Formula, Space group, Functional, Magnetic moment per formula unit [μB]
In2GaAlTe4, I-42m, r2SCAN+rVV10, 0.00